We ran r2SCAN+rVV10 on tetragonal GeS (space group P4/m) and found that its B/G is 1.96, its P-wave velocity V_P is 2.90 km/s, its transverse wave speed c_T is 1.60 km/s, its mean sound velocity v_m is 1.78 km/s, its Debye temp. is 181 K and its minimum phonon thermal conductivity is 0.40 W m⁻¹ K⁻¹. We ran r2SCAN+rVV10 on monoclinic MgSc2HfSe6 (space group C2/m) (nonmagnetic calculation) and found that its volumetric mass density is 5.33 g/cm^3 and its cohesive energy is 5.04 eV per atom. When tetragonal CuAl5Te8 (space group P-42m) is calculated with phonons at Γ and the response to a field (r2SCAN+rVV10), the static relative permittivity supplied to AMSET is 9.9 and the effective POP energy is 32 meV. When triclinic C6H13InO3 (space group P1) is calculated with r2SCAN+rVV10, the C 2p PDOS per atom integrated over occupied states is 3.0, the VBM-referenced center of mass of the occupied C 2p partial DOS is -4.49 eV, the O 2p PDOS per atom integrated over occupied states is 4.5 and the VBM-referenced center of mass of the occupied O 2p partial DOS is -3.94 eV. We ran r2SCAN+SOC on rhombohedral CsTl2Mn3Cl9 (space group R-3m) and found that its magnetic anisotropy constant K is -0.12 MJ/m³ and its magnetic anisotropy energy (MAE) is -0.096 meV per magnetic atom. We ran GGA-PBEsol on 4H-GeC (space group P63mc) (-3% uniaxial strain along [0001]) and found that its computed E_gap is 1.80 eV. When LiNbO3-type PbNiO3 is calculated with HSE06 hybrid DFT, the computed direct band gap is 1.34 eV, the volumetric mass density is 8.89 g/cm^3 and the E_compound − E_competing phases is -4 meV atom⁻¹. When trigonal Sr2(OH)2BrCl (space group P3m1) is calculated with r2SCAN shifted to the HSE06 gap, the refractive index n (λ → ∞) is 1.67, the electronic dielectric constant is 2.80, the index of refraction at 589 nm is 1.69, the optical birefringence (λ → ∞) is 0.003, the optical birefringence at 589 nm is 0.001 and the Abbe value is 46. We ran r2SCAN+DMFT at 600 K with a fixed double counting, paramagnetic, with an assumed rate for phonons on orthorhombic TbFe6Ga6 (space group Immm) and found that its electrical resistivity at 600 K from dynamical mean-field theory is 145 μΩ-cm and its DMFT thermopower in the paramagnetic state at 600 K is -6 uV/K. We ran r2SCAN meta-GGA on monoclinic LaY3Sc (space group C2/c) and found that its volume per atom is 32.6 Å³ per atom. We ran r2SCAN+rVV10 on monoclinic PdH2S4O14 (space group P2_1/c) and found that its magnetic moment on the palladium atom is 1.40 Bohr magnetons. We ran r2SCAN meta-GGA on hexagonal C40 TiSi2 ((10-10) biaxial strain, ε_∥ = +2%, ε_⊥ = 0) and found that its computed E_gap is 0.00 eV. Experimentally, unstrained TiSi2 (face-centred orthorhombic, Fddd) has a band gap of 0 eV (a metal, no gap). We ran r2SCAN+rVV10 on V-terminated aluminium diboride-type VB2(0001) with a TiN(001) overlayer (remark: this method failed its lab check) and found that its interfacial work of separation is 3.08 J m-2 and its W_ad (capped at 2γ_metal) is 3.08 J m-2. We ran r2SCAN meta-GGA on tetragonal CuAlCl4 (space group P-42c) and found that its mean phonon frequency ⟨ω⟩ for Cu atoms is 89 cm-1, its mean phonon frequency ⟨ω⟩ for Al atoms is 360 cm-1 and its mean phonon frequency ⟨ω⟩ for Cl atoms is 180 cm-1. When CsPuGeTe3 (space group P21/m) is calculated with HSE06 hybrid DFT, the computed E_gap is 1.05 eV. We ran r2SCAN meta-GGA on Ca2PdAl3 (space group R-3m) and found that its imaginary part of the dielectric constant due to interband transitions at 0.5 eV is 58, its imaginary part of the dielectric constant due to interband transitions at 0.75 eV is 39, its imaginary part of the dielectric constant due to interband transitions at 1 eV is 38, its imaginary part of the dielectric constant due to interband transitions at 1.25 eV is 29, its imaginary part of the dielectric constant due to interband transitions at 1.5 eV is 21 and its imaginary part of the dielectric constant due to interband transitions at 2 eV is 14.